First-principles data

Crystal & Symmetry & Method & Remark & Result \\
\hline
AgLiSb2O4 & Pm, no. 6 & SevenNet-l3i5 (machine-learned potential) & doubtful: it relaxed to a cell whose proportions differ from the given one's by over 8% & unit cell volume 139.2 Å³; number of formula units Z 1 \\
TiP4 & C2/c, no. 15 & MACE-MPA-0 (machine-learned potential) & - & volume of the conventional unit cell (Z = 4) 347.5 Å³ \\
Al3Ag6Au5 & P3m1, no. 156 & SevenNet-0 (machine-learned potential) & - & cell volume V (Z = 1) 247.8 Å³ \\
AlMgY2 & P4/mmm, no. 123 & MS1 & - & unit cell volume 101.4 Å³; number of formula units Z 1 \\
Cs2SnZn2Te4 & C2/m & HSE & - & volume of the conventional unit cell 659.5 Å³; number of formula units Z 2 \\
WMo5Si2 & P-4m2, no. 115 & HSE & - & unit cell volume (8 atoms) 115.3 Å³ \\
HfZr3Cu2 & P4mm & PET-OMat-S (machine-learned potential) & - & unit-cell volume 115.4 Å³; number of formula units Z 1 \\
VPd3Pt4 & I4/mmm & r²SCAN & - & volume of the conventional unit cell (16 atoms) 237.4 Å³ \\